First-principles data

With PET-OMat-S (machine-learned potential), we obtain for ZrTiAg in I4mm (-1% uniaxial strain along [100]) a volume of 19 Å³ per atom.
Calculations on the V-W compound V<sub>7</sub>W<sub>5</sub> in Cmmm with DFT-r2SCAN yield a volume of 14 Å³ per atom.
With optB88-vdW, we obtain for ordered GaTe<sub>0.5</sub>Se<sub>0.5</sub> in P4mm a volume of 25 Å³ per atom.
Calculations on WMo4Ge10 in Fmmm with DFT-r2SCAN yield a volume of 15 Å³ per atom.
With DFT-PBEsol, we obtain for the Ca-Pd-Zn-Ga compound CaPdZnGa<sub>2</sub> in I-4m2 (at 2.5 GPa) a volume of 18 Å³ per atom.
Calculations on La<sub>4</sub>NBr<sub>5</sub> in C2/m with r2SCAN+rVV10 yield a volume of 29 Å³ per atom.
With HSEsol, we obtain for ordered Mg<sub>0.8</sub>Cd<sub>0.2</sub>Te in P3m1 a volume of 33 Å³ per atom.
With DFT-r2SCAN, we obtain for GaAl<sub>3</sub>BAs<sub>5</sub> in R3m a volume of 21 Å³ per atom.
With DFT-r2SCAN, we obtain for YbPd(CO<sub>3</sub>)<sub>2</sub> in P-1 a volume of 12 Å³ per atom.
With DFT-r2SCAN, we obtain for the copper chromium tin selenide CuCrSnSe<sub>4</sub> in Imma a volume of 22 Å³ per atom.
Calculations on Sr<sub>2</sub>Br<sub>3</sub>F<sub>13</sub> in P-1 with PBE0 yield a volume of 20 Å³ per atom.
Calculations on the strontium titanium tin oxide Sr<sub>3</sub>TiSn<sub>2</sub>O<sub>9</sub> in P-3m1 with AM05 yield a volume of 13 Å³ per atom.